DFT results

Calculations on tetragonal Pd₃CuZn₁₂ in P4/mmm with r2SCAN yield an unscreened plasma energy of the conduction electrons of 8.10 eV, a smallest principal value of unscreened ħω_p of 7.71 eV, a lowest bulk plasmon energy of 13.46 eV, a plasmonic figure of merit −ε′/ε″ at 633 nm of 0.91, an αs (opaque sample) of 21 % and a visible light transmission (VLT) through a 10 nm film of 30 %.
With r2SCAN, we obtain for orthorhombic TmRuSi in Pnma an unscreened plasma energy of the conduction electrons of 3.10 eV, a smallest principal value of unscreened ħω_p of 2.12 eV, a lowest bulk plasmon energy of 18.06 eV, an αs (opaque sample) of 49 %, a visible light transmission (VLT) through a 10 nm film of 27 % and a width of the energy range where the principal components of Re ε differ in sign of 0.00 eV.